First-principles data

- Sr$_2$Ga$_3$Ge in Pmm2: r2SCAN meta-GGA shortest Ga–Ga bond length 2.44 Å, distance between the nearest gallium and germanium atoms 2.49 Å, distance between the nearest strontium and gallium atoms 3.41 Å, distance between the nearest strontium and germanium atoms 3.42 Å
- Sc$_2$Ru$_3$Sn in P$\bar{3}$m1: r2SCAN meta-GGA distance between the nearest scandium and ruthenium atoms 2.70 Å, distance between the nearest ruthenium and tin atoms 2.72 Å
- LaRh12B6 in R-3m: r2SCAN meta-GGA distance between the nearest rhodium and boron atoms 2.20 Å, distance between the nearest lanthanum and rhodium atoms 3.30 Å
- Cs$_6$Rb$_2$Au$_2$O in C2/m: r2SCAN meta-GGA distance between the nearest cesium and oxygen atoms 2.88 Å, distance between the nearest cesium and gold atoms 3.60 Å, distance between the nearest cesium and rubidium atoms 4.92 Å
- C$_3$H$_{14}$N$_2$O$_{11}$S$_2$U in P$\bar{1}$: r2SCAN+rVV10 distance between the nearest hydrogen and oxygen atoms 0.98 Å, distance between the nearest nitrogen and hydrogen atoms 1.03 Å, distance between the nearest hydrogen and carbon atoms 1.09 Å, distance between the nearest oxygen and sulfur atoms 1.45 Å, distance between the nearest uranium and oxygen atoms 1.77 Å
- Ba$_2$PtAs$_3$ in Fmmm: r2SCAN+rVV10 distance between the nearest platinum and arsenic atoms 2.40 Å, shortest As–As bond length 2.44 Å, distance between the nearest barium and arsenic atoms 3.27 Å
- RbMnI$_3$ in P$\bar{1}$: r2SCAN+U+rVV10 distance between the nearest manganese and iodine atoms 2.65 Å, distance between the nearest rubidium and iodine atoms 3.63 Å
- CsHgAsCl$_6$ in P312: r2SCAN+rVV10 distance between the nearest arsenic and chlorine atoms 2.51 Å, distance between the nearest mercury and chlorine atoms 2.67 Å, distance between the nearest cesium and chlorine atoms 3.42 Å
- AuBiSb in C2: r2SCAN+rVV10 distance between the nearest gold and antimony atoms 2.71 Å, distance between the nearest gold and bismuth atoms 2.84 Å
- Hf$_5$Ir$_3$ in P6$_1$22: r2SCAN meta-GGA distance between the nearest hafnium and iridium atoms 2.68 Å
- Ca$_2$YRh$_9$ in R$\bar{3}$m: r2SCAN meta-GGA shortest Rh–Rh bond length 2.59 Å, distance between the nearest yttrium and rhodium atoms 3.02 Å, distance between the nearest calcium and rhodium atoms 3.04 Å
- YMgPdCu in F$\bar{4}$3m: r2SCAN meta-GGA distance between the nearest magnesium and palladium atoms 2.89 Å, distance between the nearest yttrium and copper atoms 2.89 Å, distance between the nearest yttrium and palladium atoms 2.89 Å